{"formula": "La2PdO5", "sg": "I4/m", "xc": "r2SCAN", "plasma frequency [eV]": 1.26, "rms Fermi velocity [×10⁵ m/s]": 1.49, "resistivity times mean free path [×10⁻¹⁶ Ω m²]": 63.2, "lowest plasma frequency [eV]": 0.64, "highest plasma frequency [eV]": 1.98, "resistivity times mean free path along best axis [×10⁻¹⁶ Ω m²]": 33.1}
{"formula": "K2ScPaSe4", "sg": "P2/m", "xc": "r²SCAN+rVV10", "plasma frequency [eV]": 1.08, "rms Fermi velocity [×10⁵ m/s]": 1.87, "resistivity times mean free path [×10⁻¹⁶ Ω m²]": 81.6, "lowest plasma frequency [eV]": 0.13, "highest plasma frequency [eV]": 1.54, "resistivity times mean free path along best axis [×10⁻¹⁶ Ω m²]": 43.0}
{"formula": "Y6AsTe5", "sg": "C2/m", "xc": "r²SCAN+rVV10", "plasma frequency [eV]": 2.89, "rms Fermi velocity [×10⁵ m/s]": 4.36, "resistivity times mean free path [×10⁻¹⁶ Ω m²]": 27.5, "lowest plasma frequency [eV]": 2.48, "highest plasma frequency [eV]": 3.24, "resistivity times mean free path along best axis [×10⁻¹⁶ Ω m²]": 22.5}
{"formula": "CuRh2Zr3", "sg": "Cmmm", "xc": "r2SCAN", "plasma frequency [eV]": 4.98, "rms Fermi velocity [×10⁵ m/s]": 4.75, "resistivity times mean free path [×10⁻¹⁶ Ω m²]": 9.78, "lowest plasma frequency [eV]": 4.05, "highest plasma frequency [eV]": 5.84, "resistivity times mean free path along best axis [×10⁻¹⁶ Ω m²]": 7.11}
{"formula": "Ga4Sn", "sg": "I4/mmm", "xc": "r2SCAN", "plasma frequency [eV]": 7.80, "rms Fermi velocity [×10⁵ m/s]": 11.6, "resistivity times mean free path [×10⁻¹⁶ Ω m²]": 10.2, "lowest plasma frequency [eV]": 6.46, "highest plasma frequency [eV]": 8.39, "resistivity times mean free path along best axis [×10⁻¹⁶ Ω m²]": 8.89}
{"formula": "SnRh6Sb", "sg": "Fm-3m", "xc": "r2SCAN", "plasma frequency [eV]": 3.84, "rms Fermi velocity [×10⁵ m/s]": 3.22, "resistivity times mean free path [×10⁻¹⁶ Ω m²]": 12.2}
{"formula": "Zr6PdC4", "sg": "Cmcm", "xc": "r2SCAN", "plasma frequency [eV]": 2.66, "rms Fermi velocity [×10⁵ m/s]": 3.53, "resistivity times mean free path [×10⁻¹⁶ Ω m²]": 26.9, "lowest plasma frequency [eV]": 1.60, "highest plasma frequency [eV]": 3.48, "resistivity times mean free path along best axis [×10⁻¹⁶ Ω m²]": 16.1}
{"formula": "Sn2CaTe4", "sg": "Cmcm", "xc": "r²SCAN+rVV10", "plasma frequency [eV]": 0.72, "rms Fermi velocity [×10⁵ m/s]": 3.01, "resistivity times mean free path [×10⁻¹⁶ Ω m²]": 336, "lowest plasma frequency [eV]": 0.46, "highest plasma frequency [eV]": 1.05, "resistivity times mean free path along best axis [×10⁻¹⁶ Ω m²]": 161}
{"formula": "Al8Rh2Ti", "sg": "Immm", "xc": "r2SCAN", "plasma frequency [eV]": 3.13, "rms Fermi velocity [×10⁵ m/s]": 4.47, "resistivity times mean free path [×10⁻¹⁶ Ω m²]": 24.7, "lowest plasma frequency [eV]": 2.06, "highest plasma frequency [eV]": 4.51, "resistivity times mean free path along best axis [×10⁻¹⁶ Ω m²]": 13.2}
{"formula": "ZnNiCaSr", "sg": "R3m", "xc": "r²SCAN+rVV10", "plasma frequency [eV]": 3.90, "rms Fermi velocity [×10⁵ m/s]": 5.41, "resistivity times mean free path [×10⁻¹⁶ Ω m²]": 18.7, "lowest plasma frequency [eV]": 3.85, "highest plasma frequency [eV]": 3.92, "resistivity times mean free path along best axis [×10⁻¹⁶ Ω m²]": 18.4}
{"formula": "InAgSr", "sg": "Imm2", "xc": "r2SCAN", "plasma frequency [eV]": 3.45, "rms Fermi velocity [×10⁵ m/s]": 4.99, "resistivity times mean free path [×10⁻¹⁶ Ω m²]": 23.9, "lowest plasma frequency [eV]": 2.53, "highest plasma frequency [eV]": 4.30, "resistivity times mean free path along best axis [×10⁻¹⁶ Ω m²]": 17.7}
{"formula": "Bi2Pt3Te2", "sg": "C2/m", "xc": "r2SCAN", "plasma frequency [eV]": 4.40, "rms Fermi velocity [×10⁵ m/s]": 5.94, "resistivity times mean free path [×10⁻¹⁶ Ω m²]": 16.2, "lowest plasma frequency [eV]": 3.48, "highest plasma frequency [eV]": 5.22, "resistivity times mean free path along best axis [×10⁻¹⁶ Ω m²]": 12.2}
{"formula": "GaMoNb3", "sg": "Imma", "xc": "r2SCAN", "plasma frequency [eV]": 2.70, "rms Fermi velocity [×10⁵ m/s]": 2.92, "resistivity times mean free path [×10⁻¹⁶ Ω m²]": 22.5, "lowest plasma frequency [eV]": 2.33, "highest plasma frequency [eV]": 2.87, "resistivity times mean free path along best axis [×10⁻¹⁶ Ω m²]": 20.2}
{"formula": "Al3Ga2Ag6", "sg": "R-3m", "xc": "r2SCAN", "plasma frequency [eV]": 7.41, "rms Fermi velocity [×10⁵ m/s]": 10.7, "resistivity times mean free path [×10⁻¹⁶ Ω m²]": 10.0, "lowest plasma frequency [eV]": 5.93, "highest plasma frequency [eV]": 8.04, "resistivity times mean free path along best axis [×10⁻¹⁶ Ω m²]": 8.39}
{"formula": "SnPd2Ba", "sg": "Pmmn", "xc": "r2SCAN", "plasma frequency [eV]": 4.11, "rms Fermi velocity [×10⁵ m/s]": 4.87, "resistivity times mean free path [×10⁻¹⁶ Ω m²]": 17.9, "lowest plasma frequency [eV]": 0.83, "highest plasma frequency [eV]": 5.35, "resistivity times mean free path along best axis [×10⁻¹⁶ Ω m²]": 10.5}
{"formula": "CuPtNi2Sc4", "sg": "R-3m", "xc": "r2SCAN", "plasma frequency [eV]": 4.38, "rms Fermi velocity [×10⁵ m/s]": 4.73, "resistivity times mean free path [×10⁻¹⁶ Ω m²]": 12.9, "lowest plasma frequency [eV]": 4.32, "highest plasma frequency [eV]": 4.49, "resistivity times mean free path along best axis [×10⁻¹⁶ Ω m²]": 12.5}